Task: estimate the r²SCAN+rVV10 result for a MgSe2 (110)/cubic La2O3 (110) junction.
Answer: work of separation 0.81 J/m², shortest distance across 1.76 Å and interface dipole 2.04 eV

Task: estimate the r²SCAN+rVV10 result for a K2S3 (010)/4H SiC (11-20) junction.
Answer: work of separation 1.30 J/m², shortest distance across 1.80 Å and interface dipole -0.96 eV

Q: What does r²SCAN+rVV10 give for V (110) on top of HfO2 (001) (baddeleyite type) (remark: this method failed a lab check: a work of adhesion's change between two substrates)?
A: The work of separation is 2.75 J/m², the work of adhesion (at most twice the metal's surface energy) is 2.75 J/m² and the contact angle is 93.3 degrees.

Q: What does r²SCAN+rVV10 give for a tetragonal PbTiO3 (100)/InGaSb2 (001) [zincblende (100)] junction?
A: The work of separation is 0.72 J/m², the shortest distance across is 1.99 Å and the interface dipole is -0.94 eV.

Q: What does r²SCAN+rVV10 give for Fdd2 Au2O3(110) on I41/a BaWO4(001)?
A: The work of separation is 0.630 J/m², the shortest distance across is 1.98 Å and the interface dipole is 1.39 eV.

Q: What does r²SCAN+rVV10 give for a HfS3 (001)/Mg3BN3 (10-10) junction?
A: The work of separation is 0.43 J/m², the shortest distance across is 2.62 Å and the interface dipole is 0.74 eV.

Q: What does r²SCAN+rVV10 give for a Na2HgO2 (110)/Rb2ZnCl4 (001) junction?
A: The work of separation is 0.316 J/m², the shortest distance across is 2.77 Å and the interface dipole is 0.0398 eV.

Task: estimate the r²SCAN+rVV10 result for R-3m RbErO2(0001) on R-3m NaTmS2(10-14), fit 3.
Answer: work of separation 0.167 J/m², shortest distance across 3.75 Å and interface dipole -1.30 eV

Task: estimate the r²SCAN+rVV10 result for Pm-3m CuAu3(110) on Pm-3n V3Sb(110).
Answer: work of separation 4.49 J/m², shortest distance across 2.56 Å and contact potential 1.22 eV

Q: What does r²SCAN+rVV10 give for P6322 BaAl2O4(0001) on P-6m2 InSe(0001)?
A: The work of separation is 0.32 J/m², the shortest distance across is 2.89 Å and the interface dipole is 0.45 eV.

Task: estimate the r²SCAN+rVV10 result for a LaFeO3 (100)/rhombohedral BaTiO3 (11-20) junction.
Answer: work of separation 2.74 J/m², shortest distance across 2.00 Å and interface dipole 0.26 eV

Q: What does r²SCAN+rVV10 give for a Ta3N5 (001)/trigonal La2O3 (0001) junction?
A: The work of separation is 2.25 J/m², the shortest distance across is 1.89 Å and the interface dipole is 0.01 eV.

Q: What does r²SCAN+rVV10 give for Pna21 MgGeN2(010) on F-43m AlP(110)?
A: The work of separation is 1.67 J/m², the shortest distance across is 1.75 Å and the interface dipole is -0.717 eV.

Task: estimate the r²SCAN+rVV10 result for a FeNi3 (111)/B (10-11) junction (remark: this method failed a lab check: work of separation).
Answer: work of separation 4.54 J/m²

Q: What does r²SCAN+rVV10 give for Au (111) on top of scheelite-type SrMoO4 (112) (remark: this method failed a lab check: a work of adhesion's change between two substrates)?
A: The work of separation is 0.53 J/m², the work of adhesion (at most twice the metal's surface energy) is 0.53 J/m² and the contact angle is 124 degrees.

Task: estimate the r²SCAN+rVV10 result for CuZn (110) on top of Si-terminated W5Si3-type W5Si3 (110).
Answer: work of separation 2.58 J/m², work of adhesion (at most twice the metal's surface energy) 2.58 J/m², contact angle 53 degrees and spacing 1.66 Å

Q: What does r²SCAN+rVV10 give for Pnma Ni2Si(100) on P-421c Pd4S(001)?
A: The work of separation is 3.90 J/m², the shortest distance across is 2.33 Å and the contact potential is 0.0303 eV.

Q: What does r²SCAN+rVV10 give for F-43m CdTe(110) on I-42m Ag2BaGeS4(001)?
A: The work of separation is 0.405 J/m², the shortest distance across is 2.65 Å and the interface dipole is 0.103 eV.

Q: What does r²SCAN+rVV10 give for an YPd3 (110)/Gd2Ti2O7 (110) junction (remark: this method failed a lab check: work of separation)?
A: The work of separation is 1.24 J/m².

Q: What does r²SCAN+rVV10 give for an AlInAs2 (100) [zincblende (110)]/SrGd2O4 (001) junction?
A: The work of separation is 1.02 J/m², the shortest distance across is 1.76 Å and the interface dipole is 1.63 eV.

Task: estimate the r²SCAN+rVV10 result for a TiAl3 (101)/In (110) junction.
Answer: work of separation 2.21 J/m² and shortest distance across 2.75 Å

Task: estimate the r²SCAN+rVV10 result for a SnO2 (100)/Si (111) junction, lattice match 3.
Answer: work of separation 2.85 J/m², shortest distance across 1.64 Å and interface dipole 1.08 eV

Task: estimate the r²SCAN+rVV10 result for Au (001) on top of X1 oxyorthosilicate-type La2SiO5 (100) (remark: this method failed a lab check: a work of adhesion's change between two substrates).
Answer: work of separation 0.830 J/m², work of adhesion (at most twice the metal's surface energy) 0.828 J/m² and contact angle 114 degrees

Task: estimate the r²SCAN+rVV10 result for Pnma Ca2Ge(001) on P4/nmm LaSF(001).
Answer: work of separation 0.87 J/m², shortest distance across 2.70 Å and interface dipole -1.51 eV

Task: estimate the r²SCAN+rVV10 result for an IrSi (011)/Dy2O3 (110) junction (remark: this method failed a lab check: work of separation).
Answer: work of separation 1.82 J/m²

Q: What does r²SCAN+rVV10 give for a Ti2O (0001)/Cu3Al (100) junction?
A: The work of separation is 3.94 J/m², the shortest distance across is 2.50 Å and the contact potential is -0.247 eV.

Q: What does r²SCAN+rVV10 give for a Co2B (101)/SrZrN2 (10-14) junction (remark: this method failed a lab check: work of separation)?
A: The work of separation is 2.26 J/m².

Q: What does r²SCAN+rVV10 give for a K2Te (110)/Sr2SnS4 (010) junction?
A: The work of separation is 0.552 J/m², the shortest distance across is 3.06 Å and the interface dipole is -0.272 eV.

Task: estimate the r²SCAN+rVV10 result for a WN (0001)/Na2Te (111) junction, lattice match 2 (remark: this method failed a lab check: work of separation).
Answer: work of separation 1.02 J/m²

Q: What does r²SCAN+rVV10 give for a SnO (001)/CuInS2 (110) junction?
A: The work of separation is 0.481 J/m², the shortest distance across is 2.63 Å and the interface dipole is -1.02 eV.

Q: What does r²SCAN+rVV10 give for Re (0001) on top of ilmenite-type ZnTiO3 (0001) (remark: this method failed a lab check: a work of adhesion's change between two substrates)?
A: The work of separation is 1.34 J/m², the work of adhesion (at most twice the metal's surface energy) is 1.34 J/m² and the contact angle is 126 degrees.

Q: What does r²SCAN+rVV10 give for a VNi3 (001)/cubic CdS (110) junction (remark: this method failed a lab check: work of separation)?
A: The work of separation is 2.34 J/m².